We ran SevenNet-l3i5 (machine-learned potential) on In3AlN3As (space group P3m1) (remark: doubtful: it relaxed to a cell whose proportions differ from the given one's by over 8%) and found that its volume of the conventional unit cell (Z = 1) is 133.5 Å³ and its volume per atom is 16.69 Å³.
When Rh$_3$In$_4$ intermetallic (space group R-3m, no. 166) is calculated with PET-OMat-S (machine-learned potential), the volume of the conventional unit cell (hexagonal axes, 21 atoms) is 396.0 Å³ and the volume per atom is 18.85 Å³.